First-principles data

Task: estimate the PBEsol + SOC result for In2BiTe (space group R-3m).
Answer: total e–ph coupling constant 0.81, share of the total EPC constant due to the three lowest-frequency phonon branches 45 %, superconducting critical temperature Tc 2.7 K, anisotropic superconducting transition temperature 2.7 K, McMillan Tc 2.9 K and Allen–Dynes Tc 3.1 K

Task: estimate the PBEsol + SOC result for Y3Mg3IrCuAl (space group P-6).
Answer: total e–ph coupling constant 0.43, share of the total EPC constant due to the three lowest-frequency phonon branches 30 %, superconducting critical temperature Tc 0.36 K, anisotropic superconducting transition temperature 0.43 K, McMillan Tc 0.44 K and Allen–Dynes Tc 0.45 K

Task: estimate the DFT (r2SCAN) result for Ti3AuC (space group Pm-3m).
Answer: total e–ph coupling constant 0.20, share of the total EPC constant due to the three lowest-frequency phonon branches 18 %, superconducting critical temperature Tc 0.00 K, anisotropic superconducting transition temperature 0.00 K, electronic specific heat coefficient γ including electron-phonon enhancement 5.1 mJ/(K² mol of formula units) and total density of states at EF (spin up + spin down) 0.36 per eV per atom

Q: What does DFT (r2SCAN) give for DyCu2In (space group Fm-3m)?
A: The total e–ph coupling constant is 0.34, the share of the total EPC constant due to the three lowest-frequency phonon branches is 50 %, the Tc (superconducting, no 4f moments) is 0.00 K, the superconducting critical temperature Tc in anisotropic theory with 4f magnetism ignored is 0.00 K, the electronic specific heat coefficient γ including electron-phonon enhancement is 4.3 mJ/(K² mol of formula units) and the total density of states at EF (spin up + spin down) is 0.34 per eV per atom.

Q: What does DFT (r2SCAN) give for LaCuIn (space group P-62m, hexagonal)?
A: The total e–ph coupling constant is 0.37, the share of the total EPC constant due to the three lowest-frequency phonon branches is 30 %, the superconducting critical temperature Tc is 0.00 K, the anisotropic superconducting transition temperature is 0.11 K, the electronic specific heat coefficient γ including electron-phonon enhancement is 5.0 mJ/(K² mol of formula units) and the total density of states at EF (spin up + spin down) is 0.52 per eV per atom.

Q: What does DFT (r2SCAN) give for SrPd (space group Cmcm, orthorhombic)?
A: The total e–ph coupling constant is 0.11, the share of the total EPC constant due to the three lowest-frequency phonon branches is 37 %, the superconducting critical temperature Tc is 0.00 K, the anisotropic superconducting transition temperature is 0.00 K, the electronic specific heat coefficient γ including electron-phonon enhancement is 1.4 mJ/(K² mol of formula units) and the total density of states at EF (spin up + spin down) is 0.26 per eV per atom.

Q: What does DFT-PBEsol give for orthorhombic CaFeO₃?
A: The minority-spin electron-phonon coupling constant λ is 0.29 and the transport EPC parameter in the minority spin channel is 0.35.

Task: estimate the PBEsol + SOC result for Ni₃Sn₄ (space group R-3m, rhombohedral).
Answer: total e–ph coupling constant 0.23, share of the total EPC constant due to the three lowest-frequency phonon branches 23 %, superconducting critical temperature Tc 0.00 K, anisotropic superconducting transition temperature 0.00 K, electronic specific heat coefficient γ including electron-phonon enhancement 7.4 mJ/(K² mol of formula units) and total density of states at EF (spin up + spin down) 0.36 per eV per atom

Task: estimate the PBEsol + SOC result for LaPtSn (space group P-62m, hexagonal).
Answer: total e–ph coupling constant 0.17, share of the total EPC constant due to the three lowest-frequency phonon branches 25 %, superconducting critical temperature Tc 0.00 K, anisotropic superconducting transition temperature 0.00 K, electronic specific heat coefficient γ including electron-phonon enhancement 2.2 mJ/(K² mol of formula units) and total density of states at EF (spin up + spin down) 0.27 per eV per atom

Task: estimate the PBEsol + SOC result for NiAs-type RhBi.
Answer: total e–ph coupling constant 0.90, share of the total EPC constant due to the three lowest-frequency phonon branches 56 %, superconducting critical temperature Tc 4.3 K, anisotropic superconducting transition temperature 4.9 K, McMillan Tc 4.7 K and Allen–Dynes Tc 4.9 K
Measurements on it find a superconducting temperature of 2.06 K (B8_1).

Q: What does DFT (r2SCAN) give for SrPdGeN (space group P4/nmm, tetragonal)?
A: The total e–ph coupling constant is 0.38, the share of the total EPC constant due to the three lowest-frequency phonon branches is 14 %, the superconducting critical temperature Tc is 0.24 K, the anisotropic superconducting transition temperature is 0.40 K, the McMillan Tc is 0.28 K and the Allen–Dynes Tc is 0.28 K.

Q: What does DFT (r2SCAN) give for V₃C₂ (space group R-3c, rhombohedral)?
A: The total e–ph coupling constant is 0.72, the share of the total EPC constant due to the three lowest-frequency phonon branches is 29 %, the superconducting critical temperature Tc is 9.1 K, the anisotropic superconducting transition temperature is 10 K, the McMillan Tc is 10 K and the Allen–Dynes Tc is 10 K.

Task: estimate the DFT (r2SCAN) result for LaPdHg (space group P-62m, hexagonal).
Answer: total e–ph coupling constant 0.53, share of the total EPC constant due to the three lowest-frequency phonon branches 18 %, superconducting critical temperature Tc 0.88 K, anisotropic superconducting transition temperature 0.91 K, McMillan Tc 0.99 K and Allen–Dynes Tc 1.0 K

Task: estimate the DFT (r2SCAN) result for tetragonal YC₂.
Answer: total e–ph coupling constant 0.57, share of the total EPC constant due to the three lowest-frequency phonon branches 58 %, superconducting critical temperature Tc 3.1 K, anisotropic superconducting transition temperature 3.3 K, McMillan Tc 3.7 K and Allen–Dynes Tc 3.8 K
Measurements on it find a superconducting temperature of 3.88 K.

Task: estimate the DFT (r2SCAN) result for WMo (space group Cmmm, orthorhombic).
Answer: total e–ph coupling constant 0.33, share of the total EPC constant due to the three lowest-frequency phonon branches 52 %, superconducting critical temperature Tc 0.00 K, anisotropic superconducting transition temperature 0.14 K, electronic specific heat coefficient γ including electron-phonon enhancement 2.9 mJ/(K² mol of formula units) and total density of states at EF (spin up + spin down) 0.46 per eV per atom

Task: estimate the DFT (r2SCAN) result for DyAg₂In (space group Fm-3m, cubic).
Answer: total e–ph coupling constant 0.39, share of the total EPC constant due to the three lowest-frequency phonon branches 56 %, Tc (superconducting, no 4f moments) 0.12 K, superconducting critical temperature Tc in anisotropic theory with 4f magnetism ignored 0.13 K, Tc (McMillan, no 4f moments) 0.14 K and Tc (Allen-Dynes, no 4f moments) 0.14 K